DFT results

ScAgIn (space group P6₃/mmc, hexagonal) by r2SCAN → energy above hull 24 meV/atom, cohesive energy 3.48 eV/atom, states at Fermi level 0.60 per eV per atom, unenhanced Sommerfeld coefficient 4.23 mJ/(mol K²), density 7.16 g/cm³
U₂MnC₃ (space group Immm, orthorhombic) by r2SCAN → energy above hull 0.0 meV/atom, cohesive energy 6.42 eV/atom, states at Fermi level 0.57 per eV per atom, unenhanced Sommerfeld coefficient 8.04 mJ/(mol K²), density 11.8 g/cm³, formation energy with spin-orbit coupling -0.307 eV/atom
Y2InN (space group P63/mmc) by r2SCAN → energy above hull 100 meV/atom, cohesive energy 5.06 eV/atom, states at Fermi level 0.53 per eV per atom, unenhanced Sommerfeld coefficient 5.04 mJ/(mol K²), density 6.00 g/cm³
V₉Cr₃Ni₄ (space group P4₂/mmc, tetragonal) by PBEsol+DMFT at 600 K with a fixed double counting → magnetic ions' share of the states at the poorer edge of the gap by DMFT, taken as 0 if there is no gap or a wide band sets it 0.00 %, electronic heat capacity coefficient by DMFT 117 mJ/(mol K²)